First-principles data

Task: estimate the r2SCAN+U result for tetragonal Ca3Fe2O6 in I4/mmm.
Answer: formation enthalpy -2.56 eV/atom

Q: What does vdW-DF-cx give for tetragonal Cd4SiGe3N8 in P-4 (remark: doubtful: it includes the strain energy of another functional's geometry)?
A: The formation enthalpy is -0.39 eV/atom.

Q: What does r²SCAN give for Ti6Pd5Al in Immm?
A: The formation enthalpy is -0.53 eV/atom.

Q: What does r2SCAN+rVV10 give for a random solid solution of CuIn0.1Al0.9Te2 in I-42d?
A: The formation enthalpy is -0.39 eV/atom.